First-principles data

[MACE-MPA-0 (machine-learned potential)] BiLi₂NbO₆ (Amm2): conventional cell volume = 309.1 Å³, number of atoms in the cell = 20
[PBE+D3(BJ)] Ga₂InSb₃ (P3m1): conventional cell volume = 187.9 Å³, number of atoms in the cell = 6
[r2SCAN+rVV10] HgOPb (P4/nmm): unit cell volume (6 atoms) = 136.4 Å³
[DFT (PBEsol)] Ta2ZnAl (Amm2): unit cell volume (8 atoms) = 128.1 Å³
[r2SCAN meta-GGA] AgPt (P4/mmm): unit cell volume = 32.36 Å³, number of formula units Z = 1
[CHGNet 0.3.0+D3(BJ) (machine-learned potential)] Al₄As₃Sb (P4̄3m): unit cell volume = 190.2 Å³, number of formula units Z = 1
[r2SCAN+U] Be4MnO5 (Pmn21): unit cell volume (Z = 2) = 155.6 Å³
[r2SCAN meta-GGA] Ti5CuAu2 (P4/mmm): unit cell volume = 131.0 Å³, number of formula units Z = 1
[r2SCAN+rVV10] LiNa₂Sb (P6₃/mmc): unit cell volume (Z = 2) = 203.3 Å³
[DFT-LDA] layered Li2MnO3 (C2/m): cell volume V (24 atoms) = 186.8 Å³, volume per atom = 7.783 Å³
[HSE06 hybrid DFT] La₂N₂Ni (I4/mmm): unit cell volume (Z = 2) = 169.5 Å³
[HSE06 hybrid DFT] CuSbSeTe (P2₁/m): unit cell volume = 429.1 Å³, number of formula units Z = 4